Calculated properties

| Compound | Symmetry | Functional | Result |
|---|---|---|---|
| TaNbO4 | Cmmm | MACE-MPA-0 (machine-learned potential) | volume of the unit cell (12 atoms) 145.6 Å³ |
| LiCuZr4S8 | F-43m | SevenNet-l3i5 (machine-learned potential) | unit cell volume (Z = 4) 1169 Å³ |
| 9R lithium | R-3m | r²SCAN | unit cell volume (hexagonal axes, 9 atoms) 188.8 Å³ |
| Mg30FeSnO32 | P4/mmm | r2SCAN+U | unit cell volume 615.0 Å³; number of formula units Z 1 |